According to r2SCAN+rVV10, NaInAl2Br8 (P-3m1) has a hole mass (in the ab plane) of 3.2 m_e and a hole mass (along c) of 1.5 m_e.
According to r2SCAN meta-GGA, FePd2Pt (P4/mmm) has a nearest neighbours (Fe–Pd) of 2.64 Å and a nearest neighbours (Pt–Pt) of 2.73 Å.
According to r2SCAN meta-GGA, the (101) surface plane of GdPd2Ge2 (I4/mmm) (outermost layer a half layer of Gd, subsurface Pd) has a work function of 3.56 eV.
According to r2SCAN+U ΔSCF, scaled to measurement, Ca11Al14O32 (C2) has an estimated energy of Ce³⁺'s lowest 4f-5d absorption of 3.11 eV.
At the r2SCAN meta-GGA level, La3Pd4 (R-3) shows an elastic constant (C11) of 92.6 GPa, an elastic constant (C12) of 65.6 GPa, an elastic constant (C13) of 68.3 GPa, an elastic constant (C33) of 108 GPa, an elastic constant (C44) of 20.9 GPa and an elastic constant (C14) of 1.2 GPa.
At the r2SCAN+rVV10 level, Np3O8F2 (P-1) shows a layer electron affinity of 6.43 eV, a layer net moment of 1 μB per formula unit, a layer thickness between outermost nuclei of 5.99 Å, a layer spacing in the crystal of 5.77 Å and a shortest contact between layers of 2.83 Å.
At the r2SCAN+rVV10 level, Ba8Sb3AsI4 (R-3m) shows a mean Bader basin volume (Ba) of 31.3 Å³, a mean Bader basin volume (Sb) of 58.9 Å³, a mean Bader basin volume (As) of 50.8 Å³ and a mean Bader basin volume (I) of 57.6 Å³.
According to DFT (PBEsol), K3LiO2 (Pn-3m) has a formation energy of -1.05 eV per atom.